Computed values

Formula	Space group	Theory	Result
Ti4NbMn	C2/m	r2SCAN meta-GGA	energy above hull 52 meV/atom; cohesive energy 4.72 eV/atom; states at Fermi level 0.80 per eV per atom; unenhanced Sommerfeld coefficient 11.28 mJ/(mol K²); density 5.92 g/cm³
AlZnCu2Sr	Imm2	r2SCAN meta-GGA	energy above hull 116 meV/atom; cohesive energy 3.08 eV/atom; states at Fermi level 0.39 per eV per atom; unenhanced Sommerfeld coefficient 4.55 mJ/(mol K²); density 5.39 g/cm³
AuPd7Sb2	I4/mmm	r2SCAN meta-GGA	energy above hull 71 meV/atom; cohesive energy 4.02 eV/atom; states at Fermi level 0.35 per eV per atom; unenhanced Sommerfeld coefficient 8.3 mJ/(mol K²); density 11.11 g/cm³; formation energy with spin-orbit coupling -0.290 eV/atom
AgPd	P-6m2	r2SCAN meta-GGA	energy above hull 12 meV/atom; cohesive energy 3.55 eV/atom; states at Fermi level 0.49 per eV per atom; unenhanced Sommerfeld coefficient 2.32 mJ/(mol K²); density 11.13 g/cm³